* Sc8P3NS4 (space group R-3m): r2SCAN rigidity modulus 77.8 GPa, Young's modulus E 189 GPa, Poisson's ratio 0.21, crystal density 3.56 g cm⁻³, modulus of hydrostatic compression 109 GPa, elastic anisotropy (universal index) 0.23
* Ru$_{2}$AuAl$_{3}$ (space group Cmmm): r2SCAN rigidity modulus 112 GPa, Young's modulus E 282 GPa, Poisson's ratio 0.26, crystal density 9.57 g cm⁻³, modulus of hydrostatic compression 199 GPa, elastic anisotropy (universal index) 0.03
* disodium sulfide (space group Pnma): r2SCAN rigidity modulus 14.4 GPa, Young's modulus E 37.5 GPa, Poisson's ratio 0.30, crystal density 2.04 g cm⁻³, modulus of hydrostatic compression 30.9 GPa, elastic anisotropy (universal index) 1.8; vs experimental value: Na2S (Fm-3m): density = 1.856 g/cm³ (293 K); Na2S (antifluorite, Fm-3m): bulk modulus = 49.4 GPa (isothermal, literature value used as model input)
* AgIr$_{2}$S$_{4}$ (space group Fd$\bar{3}$m): r2SCAN rigidity modulus 30.9 GPa, Young's modulus E 85.1 GPa, Poisson's ratio 0.38, crystal density 7.94 g cm⁻³, modulus of hydrostatic compression 115 GPa, elastic anisotropy (universal index) 0.20
* ScTiAs (space group P4/nmm): r2SCAN rigidity modulus 69.0 GPa, Young's modulus E 173 GPa, Poisson's ratio 0.25, crystal density 5.20 g cm⁻³, modulus of hydrostatic compression 115 GPa, elastic anisotropy (universal index) 0.58
* NaLa$_{5}$S$_{8}$ (space group I$\bar{4}$): r2SCAN rigidity modulus 34.7 GPa, Young's modulus E 88.8 GPa, Poisson's ratio 0.28, crystal density 4.82 g cm⁻³, modulus of hydrostatic compression 67.2 GPa, elastic anisotropy (universal index) 0.21
* In$_{11}$VMo$_{12}$O$_{48}$ (space group Cmmm): r2SCAN+U rigidity modulus 89 GPa, Young's modulus E 235 GPa
* ReAlGe (space group P4/nmm): r2SCAN rigidity modulus 161 GPa, Young's modulus E 383 GPa